Calculated properties

Ru4IrGa5 intermetallic (P4/mmm, tetragonal)
functional: DFT (r2SCAN)
Ga 4p orbital occupancy per atom: 2.0
occupied Ga 4p band center relative to the Fermi level: -4.22 eV

Co2CuGa3 intermetallic (P4/mmm, tetragonal)
functional: DFT (r2SCAN)
Ga 4p orbital occupancy per atom: 2.4
occupied Ga 4p band center relative to the Fermi level: -4.65 eV